PdK₂F₃Br (space group Amm2) was studied in r²SCAN, where its volume of the unit cell equals 281.6 Å³, its number of atoms in the cell equals 14 and its volume per atom equals 20.12 Å³.
Within BEEF-vdW, Ba5SrO2Se4 (space group C2/m) is found to have a volume of the unit cell of 758.2 Å³ and a number of formula units Z of 2.